Calculations on orthorhombic HfTi2CN2 (Imm2) with DFT-PBEsol yield a conventional cell volume (12 atoms) of 123.4 Å³ and a volume per atom of 10.29 Å³.
Calculations on orthorhombic Hf4N4AtBr3 (Fmm2) with rVV10 yield a conventional cell volume of 1091 Å³, a number of atoms in the cell of 48 and a volume per atom of 22.74 Å³.